ruthenium tetraphosphide in P21/c, (010) slab by r²SCAN → surface energy per unit area 1.51 J/m2
NbVGa2 in P4/mmm by r²SCAN → imaginary part of the dielectric constant due to interband transitions at 0.5 eV 51, imaginary part of the dielectric constant due to interband transitions at 0.75 eV 56, imaginary part of the dielectric constant due to interband transitions at 1 eV 50, imaginary part of the dielectric constant due to interband transitions at 1.25 eV 40, imaginary part of the dielectric constant due to interband transitions at 1.5 eV 29, imaginary part of the dielectric constant due to interband transitions at 2 eV 19
Na6AsBi in P-6m2, (11-20) slab, 10.5 Å thick film by PET-MAD-S 1.6 (machine-learned potential) → surface energy per unit area 0.37 J/m2
Nb5W4Fe in P4/mmm by r²SCAN → Nb 4d orbital occupancy per atom 4.3, centre of gravity of the occupied Nb 4d states with respect to the Fermi energy -2.27 eV, W 5d orbital occupancy per atom 4.9, centre of gravity of the occupied W 5d states with respect to the Fermi energy -2.10 eV, Fe 3d orbital occupancy per atom 6.7, centre of gravity of the occupied Fe 3d states with respect to the Fermi energy -2.25 eV
Ag4RuO5 in P4/mbm by HSE06 → D_calc 7.35 g/cm³
Ba4Hf3S10 in I4/mmm by r2SCAN+rVV10 shifted to the HSE06 gap → computed absorption onset energy minus bandgap 0.62 eV, optical absorption edge at 10 μm⁻¹ (direct transitions only) 2.62 eV, direct-transition absorption coefficient α(589 nm) 1.0 per μm, ideal solar cell efficiency for a 0.5 μm thick absorber with direct absorption only 15.9 %
CaRh2Ge in P63/mmc by r²SCAN → imaginary part of the dielectric constant due to interband transitions at 3 eV 7.6, imaginary part of the dielectric constant due to interband transitions at 5 eV 6.0
TaVN2 in Pmma by r²SCAN → ΔE_f -1.09 eV per atom
trigonal MgCl2(0001) on a cubic Na2Se(111) substrate by r2SCAN+rVV10 → ideal work of separation 0.159 J/m2, minimum atom–atom distance between film and substrate 2.98 Å, interface dipole potential step ΔV -0.198 eV
P213 ZrOS(110) on F-43m InP(110) by r2SCAN+rVV10 → ideal work of separation 1.34 J/m2, minimum atom–atom distance between film and substrate 2.43 Å, interface dipole potential step ΔV -0.193 eV
ScCoAl4 in Pmma by r²SCAN → width of the photon-energy range with hyperbolic dispersion 0.00 eV, mean imaginary dielectric constant ε₂ due to interband transitions at wavelengths of 800 to 2500 nm 37
Ba7Ca2Mn3Cr2O20 in C2/m by r2SCAN+U → magnetization M 0.00 μB per atom
BaNb2O4 in Pbcm, barium vacancy defect (VBa), Δμ at the growth limit of lowest defect ΔH_f by r2SCAN with HSE06 band edges (remark: further charges may be stable) → formation energy (E_F = E_g/2) -1.28 eV
Rb2Zn2AsP in P-6m2, P vacancy by HSE06 (remark: further charges may be stable) → (0/+1) thermodynamic transition level above the valence band edge 1.16 eV, (0/+1) thermodynamic transition level below the conduction band edge 0.02 eV
molybdenum triboride in R-3m by PBEsol+DMFT → maximum dynamically screened moment of a d shell in the paramagnetic state 0.069 μ_B, maximum instantaneous local moment of a d shell 1.715 μ_B, effective mass enhancement 1.064
CaAl2Te4 in I422 by r²SCAN → reciprocal of the direction-averaged inverse hole effective mass 0.511 m0